When Li$_5$MnN$_4$ in I$\bar{4}$2m, No. 121 is calculated with DFT (r2SCAN), the volume is 9.3 Å³/atom. We ran DFT (PBEsol) on ScInAlN$_3$ in P3m1, No. 156 and found that its stiffness matrix element C13 is 99.89 GPa, its stiffness matrix element C33 is 439.2 GPa, its stiffness matrix element C44 is 112.4 GPa, its Poisson's ratio (Hill) is 0.251, its speed of sound (longitudinal, polycrystalline) is 8.045 km/s and its isotropic aggregate V$_S$ is 4.639 km/s. We ran DFT (r2SCAN) on FeRuF$_8$ in C2/m, No. 12 and found that its volume is 15.6 Å³/atom. We ran r²SCAN, for the best-conducting or the mean polarisation on MgCuGe in P4/nmm, No. 129 and found that its lowest plasmon energy ħω_p (highest-conductivity or averaged polarization) is 2.21 eV.